Computed values

Within r²SCAN+rVV10, cubic Ac2CdSe4 (space group Fd-3m) is found to have a crystal density of 6.07 g cm⁻³, an energy relative to competing phases of 167 meV per atom and a cohesive energy of the solid of 4.57 eV/atom. Within r²SCAN, MgVO(PO4)F2 (space group Aea2) is found to have an electronic contribution to the dielectric constant of 3.24, a lowest zone-center optical phonon frequency of 78 cm^-1, a highest Γ-point phonon frequency including LO–TO splitting of 1173 cm^-1, a lowest IR-active phonon frequency of 136 cm^-1 and a static birefringence Δn(0) of 0.71. Within HSE06 with charge correction, and PBE+U band edges corrected to HSE06, C in Al12Ga24N36 is found to have an Et − Ev of 1.215 eV and an energy of the luminescence band of 2.31 eV. Within a calculation of effective masses (r²SCAN on HSE06's structure, without spin-orbit coupling), SrGa2O4 (space group P6322) is found to have a lowest hole effective mass in any crystal direction of 1.79 m_0, a highest hole effective mass in any crystal direction of 13.87 m_0, a separation ΔE between the top valence band and the next lower band at the hole band edge of 0.21 eV, a minimum vertical separation between the two lowest conduction bands near the CBM (r2SCAN) of 1.77 eV and a minimum splitting between the top two valence bands near the VBM of 0.00 eV. Within r²SCAN, Hg2Nb2O7 (space group Fd-3m) is found to have a crystal density of 8.06 g cm⁻³, an energy relative to competing phases of -11 meV per atom and a cohesive energy of the solid of 5.06 eV/atom. cubic CaPbF4 (space group Fd-3m) was studied in HSE06, where its electronic contribution to the dielectric constant equals 2.59, its lowest zone-center optical phonon frequency equals 44 cm^-1 and its highest Γ-point phonon frequency including LO–TO splitting equals 396 cm^-1. rhombohedral ZrSiC2 (space group R3m) was studied in PBEsol (remark: without LO-TO splitting), where its ω_max(Γ) equals 761 cm^-1. monoclinic NaCa3FeO5 (space group C2/m) was studied in r²SCAN+U (remark: the magnetic order is undecided), where its total magnetic moment per atom equals 0.00 μB/atom.